{"compound": "HfZr2Ga9", "space_group": "P4/mmm", "method": "DFT (r2SCAN)", "reflectance dip wavelength [nm]": 540, "reflectance at the local minimum of the reflection spectrum [%]": 54}
{"compound": "Ba3Ag2In4", "space_group": "C2/m", "method": "DFT (r2SCAN)", "reflectance dip wavelength [nm]": 460, "reflectance at the local minimum of the reflection spectrum [%]": 43}
{"compound": "LaCH", "space_group": "C2/m", "method": "DFT (r2SCAN)", "reflectance dip wavelength [nm]": 440, "reflectance at the local minimum of the reflection spectrum [%]": 9}
{"compound": "Ba2PdPt3Bi4", "space_group": "P-4m2", "method": "r2SCAN+rVV10", "reflectance dip wavelength [nm]": 490, "reflectance at the local minimum of the reflection spectrum [%]": 38}
{"compound": "CaSc4Rh5", "space_group": "P4/mmm", "method": "DFT (r2SCAN)", "reflectance dip wavelength [nm]": 430, "reflectance at the local minimum of the reflection spectrum [%]": 26}
{"compound": "SrAg2Ga3", "space_group": "Cmcm", "method": "DFT (r2SCAN)", "reflectance dip wavelength [nm]": 700, "reflectance at the local minimum of the reflection spectrum [%]": 60}
{"compound": "BaNiSn2", "space_group": "R-3m", "method": "DFT (r2SCAN)", "reflectance dip wavelength [nm]": 600, "reflectance at the local minimum of the reflection spectrum [%]": 34}
{"compound": "Sr2Rh2Ga", "space_group": "Immm", "method": "DFT (r2SCAN)", "reflectance dip wavelength [nm]": 390, "reflectance at the local minimum of the reflection spectrum [%]": 43}
{"compound": "YPd3", "space_group": "I4/mmm", "method": "DFT (r2SCAN)", "reflectance dip wavelength [nm]": 700, "reflectance at the local minimum of the reflection spectrum [%]": 47}
{"compound": "La4InGa2", "space_group": "R-3m", "method": "DFT (r2SCAN)", "reflectance dip wavelength [nm]": 580, "reflectance at the local minimum of the reflection spectrum [%]": 54}
{"compound": "Y2MgPt4Zn3", "space_group": "P-4m2", "method": "DFT (r2SCAN)", "reflectance dip wavelength [nm]": 420, "reflectance at the local minimum of the reflection spectrum [%]": 41}
{"compound": "ZrAuZn2", "space_group": "Cmcm", "method": "DFT (r2SCAN)", "reflectance dip wavelength [nm]": 670, "reflectance at the local minimum of the reflection spectrum [%]": 53}
{"compound": "GeSiSe3", "space_group": "P-31m", "method": "r2SCAN+rVV10", "reflectance dip wavelength [nm]": 480, "reflectance at the local minimum of the reflection spectrum [%]": 30}
{"compound": "YTa2Fe3", "space_group": "P4/mmm", "method": "DFT (r2SCAN)", "reflectance dip wavelength [nm]": 460, "reflectance at the local minimum of the reflection spectrum [%]": 50}
{"compound": "BaAg2SbAs", "space_group": "P4/nmm", "method": "r2SCAN+rVV10", "reflectance dip wavelength [nm]": 620, "reflectance at the local minimum of the reflection spectrum [%]": 26}
{"compound": "CaZr4Ir5", "space_group": "P4/mmm", "method": "DFT (r2SCAN)", "reflectance dip wavelength [nm]": 490, "reflectance at the local minimum of the reflection spectrum [%]": 35}
{"compound": "Sc8As3Te4Se", "space_group": "R-3m", "method": "DFT (r2SCAN)", "reflectance dip wavelength [nm]": 460, "reflectance at the local minimum of the reflection spectrum [%]": 29}
{"compound": "ErNiC2", "space_group": "Amm2", "method": "DFT (r2SCAN)", "reflectance dip wavelength [nm]": 420, "reflectance at the local minimum of the reflection spectrum [%]": 32}
{"compound": "Sr2Ni4SnAs3", "space_group": "P-4m2", "method": "DFT (r2SCAN)", "reflectance dip wavelength [nm]": 470, "reflectance at the local minimum of the reflection spectrum [%]": 26}
{"compound": "Hf4C2SbP", "space_group": "P-6m2", "method": "DFT (r2SCAN)", "reflectance dip wavelength [nm]": 390, "reflectance at the local minimum of the reflection spectrum [%]": 36}
{"compound": "Ti2RhPtCu2Al2", "space_group": "P-4m2", "method": "DFT (r2SCAN)", "reflectance dip wavelength [nm]": 430, "reflectance at the local minimum of the reflection spectrum [%]": 38}
{"compound": "Rh3Zn7", "space_group": "C2/m", "method": "DFT (r2SCAN)", "reflectance dip wavelength [nm]": 400, "reflectance at the local minimum of the reflection spectrum [%]": 38}
{"compound": "Mn2VGe", "space_group": "Fm-3m", "method": "DFT (r2SCAN)", "reflectance dip wavelength [nm]": 470, "reflectance at the local minimum of the reflection spectrum [%]": 50}
{"compound": "Ti6Ir5Zn", "space_group": "C2/m", "method": "DFT (r2SCAN)", "reflectance dip wavelength [nm]": 480, "reflectance at the local minimum of the reflection spectrum [%]": 50}
{"compound": "CuAl6Si2", "space_group": "P-62m", "method": "DFT (r2SCAN)", "reflectance dip wavelength [nm]": 580, "reflectance at the local minimum of the reflection spectrum [%]": 70}
{"compound": "SrMgPdGe2", "space_group": "I-4m2", "method": "DFT (r2SCAN)", "reflectance dip wavelength [nm]": 740, "reflectance at the local minimum of the reflection spectrum [%]": 35}
{"compound": "ZrPd2Au2", "space_group": "C2/m", "method": "DFT (r2SCAN)", "reflectance dip wavelength [nm]": 390, "reflectance at the local minimum of the reflection spectrum [%]": 47}
{"compound": "Dy2InGe2", "space_group": "P4/mbm", "method": "DFT (r2SCAN)", "reflectance dip wavelength [nm]": 530, "reflectance at the local minimum of the reflection spectrum [%]": 50}
{"compound": "SrGa2Sn", "space_group": "Pnma", "method": "DFT (r2SCAN)", "reflectance dip wavelength [nm]": 460, "reflectance at the local minimum of the reflection spectrum [%]": 57}
{"compound": "Ti3RhAl2C", "space_group": "Fd-3m", "method": "DFT (r2SCAN)", "reflectance dip wavelength [nm]": 490, "reflectance at the local minimum of the reflection spectrum [%]": 45}
{"compound": "cubic Laves phase lanthanum dialuminide", "method": "DFT (r2SCAN)", "reflectance dip wavelength [nm]": 630, "reflectance at the local minimum of the reflection spectrum [%]": 57}
{"compound": "BaAu3Sn", "space_group": "I4mm", "method": "DFT (r2SCAN)", "reflectance dip wavelength [nm]": 470, "reflectance at the local minimum of the reflection spectrum [%]": 49}